Simulation summary

tetragonal KBa4Bi3O [I4/mcm, No. 140] | r2SCAN+rVV10 shifted to the HSE06 gap | long-wavelength limit of the optical refractive index n∞ 2.83 | ion-clamped dielectric constant 8.02 | index of refraction at 589 nm 3.79 | Δn(λ → ∞) 0.093 | Δn at 589 nm 0.734 | energy at which direct absorption first reaches 1 per micrometre 1.57 eV
β-AgCuPO4 | r2SCAN shifted to the HSE06 gap | long-wavelength limit of the optical refractive index n∞ 1.89 | ion-clamped dielectric constant 3.57 | index of refraction at 589 nm 1.96 | Δn(λ → ∞) 0.050 | Δn at 589 nm 0.069 | reciprocal dispersive power 12
monoclinic tritellurium dichloride [P21/c, No. 14] | r2SCAN+rVV10 shifted to the HSE06 gap | long-wavelength limit of the optical refractive index n∞ 3.11 | ion-clamped dielectric constant 9.67 | index of refraction at 589 nm 4.81 | Δn(λ → ∞) 0.829 | Δn at 589 nm 2.875 | energy at which direct absorption first reaches 1 per micrometre 1.99 eV; vs observed: electronic permittivity 6
CsV4Se8O24Cl [I4] | r2SCAN+U shifted to the HSE06 gap | long-wavelength limit of the optical refractive index n∞ 1.92 | ion-clamped dielectric constant 3.69 | index of refraction at 589 nm 1.97 | Δn(λ → ∞) 0.180 | Δn at 589 nm 0.194 | reciprocal dispersive power 26
CrVO4 [Pmn21] | r2SCAN+U shifted to the HSE06 gap | long-wavelength limit of the optical refractive index n∞ 2.76 | ion-clamped dielectric constant 7.61 | index of refraction at 589 nm 3.39 | Δn(λ → ∞) 0.263 | Δn at 589 nm 0.273 | energy at which direct absorption first reaches 1 per micrometre 2.03 eV
triclinic C17H15ClCuN2O2 [P-1, No. 2] | r2SCAN+rVV10 shifted to the HSE06 gap | long-wavelength limit of the optical refractive index n∞ 1.85 | ion-clamped dielectric constant 3.42 | index of refraction at 589 nm 1.92 | Δn(λ → ∞) 0.482 | Δn at 589 nm 0.555 | reciprocal dispersive power 16
Sr2CoTiO6 [Fm-3m] | r2SCAN+U shifted to the HSE06 gap | long-wavelength limit of the optical refractive index n∞ 2.59 | ion-clamped dielectric constant 6.73 | index of refraction at 589 nm 3.02 | energy at which direct absorption first reaches 1 per micrometre 2.38 eV | calculated offset of the absorption onset above the band gap 0.46 eV | energy at which direct absorption first reaches 10 per micrometre 2.56 eV
orthorhombic C10H8N6Se2Zn [Cmce, No. 64] | r2SCAN+rVV10 shifted to the HSE06 gap | long-wavelength limit of the optical refractive index n∞ 1.87 | ion-clamped dielectric constant 3.51 | index of refraction at 589 nm 1.94 | Δn(λ → ∞) 0.361 | Δn at 589 nm 0.411 | reciprocal dispersive power 18
monoclinic RuI3Br [P21/m, No. 11] | r2SCAN+rVV10 shifted to the HSE06 gap | long-wavelength limit of the optical refractive index n∞ 3.61 | ion-clamped dielectric constant 13.0 | index of refraction at 589 nm 2.52 | Δn(λ → ∞) 0.455 | Δn at 589 nm 0.551 | energy at which direct absorption first reaches 1 per micrometre 1.00 eV
monoclinic YCuSnS3 [P21/m, No. 11] | r2SCAN shifted to the HSE06 gap | long-wavelength limit of the optical refractive index n∞ 2.79 | ion-clamped dielectric constant 7.80 | index of refraction at 589 nm 3.08 | Δn(λ → ∞) 0.057 | Δn at 589 nm 0.074 | energy at which direct absorption first reaches 1 per micrometre 2.49 eV
tetragonal Rb2PaNpO6 [P4/mmm, No. 123] | r2SCAN shifted to the HSE06 gap | long-wavelength limit of the optical refractive index n∞ 1.99 | ion-clamped dielectric constant 3.95 | index of refraction at 589 nm 2.03 | Δn(λ → ∞) 0.004 | Δn at 589 nm 0.002 | reciprocal dispersive power 31
Cs4TlF5 [I4] | r2SCAN shifted to the HSE06 gap | long-wavelength limit of the optical refractive index n∞ 1.62 | ion-clamped dielectric constant 2.61 | index of refraction at 589 nm 1.64 | Δn(λ → ∞) 0.003 | Δn at 589 nm 0.003 | reciprocal dispersive power 43
rhombohedral RbK2UCl6 [R3, No. 146] | r2SCAN+U shifted to the HSE06 gap | long-wavelength limit of the optical refractive index n∞ 1.60 | ion-clamped dielectric constant 2.56 | index of refraction at 589 nm 1.63 | Δn(λ → ∞) 0.004 | Δn at 589 nm 0.004 | reciprocal dispersive power 21
TmY2N3 [P-3m1] | r2SCAN shifted to the HSE06 gap | long-wavelength limit of the optical refractive index n∞ 2.88 | ion-clamped dielectric constant 8.31 | index of refraction at 589 nm 3.07 | Δn(λ → ∞) 0.002 | Δn at 589 nm 0.003 | energy at which direct absorption first reaches 1 per micrometre 1.56 eV
Ac2SeF4 [R-3m] | r2SCAN shifted to the HSE06 gap | long-wavelength limit of the optical refractive index n∞ 1.95 | ion-clamped dielectric constant 3.78 | index of refraction at 589 nm 1.99 | Δn(λ → ∞) 0.003 | Δn at 589 nm 0.009 | reciprocal dispersive power 29
monoclinic GdTiO3Cl [C2/m, No. 12] | r2SCAN shifted to the HSE06 gap | long-wavelength limit of the optical refractive index n∞ 2.03 | ion-clamped dielectric constant 4.14 | index of refraction at 589 nm 2.08 | Δn(λ → ∞) 0.048 | Δn at 589 nm 0.054 | reciprocal dispersive power 31
SrLaON [P4/mmm] | r2SCAN shifted to the HSE06 gap | long-wavelength limit of the optical refractive index n∞ 2.39 | ion-clamped dielectric constant 5.70 | index of refraction at 589 nm 2.56 | Δn(λ → ∞) 0.209 | Δn at 589 nm 0.478 | energy at which direct absorption first reaches 1 per micrometre 1.43 eV
monoclinic Sr5FeTi4O15 [C2/m, No. 12] | r2SCAN+U shifted to the HSE06 gap | long-wavelength limit of the optical refractive index n∞ 2.32 | ion-clamped dielectric constant 5.38 | index of refraction at 589 nm 2.55 | Δn(λ → ∞) 0.135 | Δn at 589 nm 0.299 | energy at which direct absorption first reaches 1 per micrometre 1.93 eV
triclinic C24H32N4O6 [P-1, No. 2] | r2SCAN+rVV10 shifted to the HSE06 gap | long-wavelength limit of the optical refractive index n∞ 1.69 | ion-clamped dielectric constant 2.84 | index of refraction at 589 nm 1.71 | Δn(λ → ∞) 0.248 | Δn at 589 nm 0.270 | reciprocal dispersive power 36
triclinic C10H18O3 [P-1, No. 2] | r2SCAN+rVV10 shifted to the HSE06 gap | long-wavelength limit of the optical refractive index n∞ 1.58 | ion-clamped dielectric constant 2.51 | index of refraction at 589 nm 1.60 | Δn(λ → ∞) 0.052 | Δn at 589 nm 0.055 | reciprocal dispersive power 71
orthorhombic CICl2F3 [Cmce, No. 64] | r2SCAN+rVV10 shifted to the HSE06 gap | long-wavelength limit of the optical refractive index n∞ 1.91 | ion-clamped dielectric constant 3.65 | index of refraction at 589 nm 1.99 | Δn(λ → ∞) 0.684 | Δn at 589 nm 0.800 | reciprocal dispersive power 16
triclinic C36H16N4O2 [P-1, No. 2] | r2SCAN+rVV10 shifted to the HSE06 gap | long-wavelength limit of the optical refractive index n∞ 2.54 | ion-clamped dielectric constant 6.43 | Δn(λ → ∞) 1.823 | Δn at 589 nm 2.419 | energy at which direct absorption first reaches 1 per micrometre 1.17 eV | calculated offset of the absorption onset above the band gap 0.01 eV
C16H15N3 [P-1] | r2SCAN+rVV10 shifted to the HSE06 gap | long-wavelength limit of the optical refractive index n∞ 1.87 | ion-clamped dielectric constant 3.51 | index of refraction at 589 nm 1.96 | Δn(λ → ∞) 0.470 | Δn at 589 nm 0.581 | reciprocal dispersive power 11
monoclinic CaGdAl3O7 [P21, No. 4] | r2SCAN shifted to the HSE06 gap | long-wavelength limit of the optical refractive index n∞ 1.73 | ion-clamped dielectric constant 2.98 | index of refraction at 589 nm 1.74 | Δn(λ → ∞) 0.012 | Δn at 589 nm 0.014 | reciprocal dispersive power 55